Computed values

K3(SeO4)F (I4/mcm), S on O's site by DFT-HSE06 => (2+/0) transition level above the valence band 1.22 eV, (2+/0) transition level below the conduction band 4.99 eV
a-La20Al20O60, Ti in an interstitial position, site-averaged by DFT-r2SCAN (remark: the same calculation in HSE06 failed its lab check; a learned potential made the glass) => (4+/3+) transition level above the valence band 2.09 eV, (3+/2+) triple donor level above the valence band 3.03 eV, (2+/+) double donor level above the valence band 3.36 eV, (+/0) donor level above the valence band 3.65 eV, (3+/+) transition level above the valence band 3.20 eV, (2+/0) transition level above the valence band 3.50 eV
Sc3YO6 (Ia-3, no. 206), Y self-interstitial by DFT-HSE06 => (3+/2+) triple donor level above the valence band 4.40 eV, (3+/2+) triple donor level below the conduction band 1.03 eV, (2+/+) double donor level above the valence band 4.52 eV, (2+/+) double donor level below the conduction band 0.91 eV, (+/0) donor level above the valence band 5.21 eV, (+/0) donor level below the conduction band 0.22 eV
ordered Hf0.75Zr0.25O2 (I-42m, no. 121), O vacancy, site multiplicity 8, Wyckoff letter i, coordinates 0.25, 0.25, 0.35 by r2SCAN with HSE06 band edges (remark: further charges may be stable) => (2+/0) transition level above the valence band 4.56 eV, (2+/0) transition level below the conduction band 1.59 eV
chalcopyrite In0.5Al0.5As (I-42d, no. 122), As antisite on the In site by r2SCAN+rVV10 with HSE06 band edges => (2+/+) double donor level above the valence band 0.28 eV, (2+/+) double donor level below the conduction band 1.36 eV, (+/0) donor level above the valence band 0.72 eV, (+/0) donor level below the conduction band 0.92 eV
ferroelectric NbLiO3 (R3c, no. 161), Li-site Co by DD-RSH-CAM (remark: further charges may be stable) => (+/0) donor level above the valence band 5.16 eV, (+/0) donor level below the conduction band 1.04 eV
2H-MoS2, S-site N by DFT-HSE06 => (0/-) acceptor level above the valence band 0.28 eV, (0/-) acceptor level below the conduction band 1.16 eV
RbDyO2 (R-3m), Zr on Dy's site by r2SCAN with HSE06 band edges (remark: further charges may be stable; 4f levels left out) => (+/0) donor level above the valence band 4.54 eV, (+/0) donor level below the conduction band 0.53 eV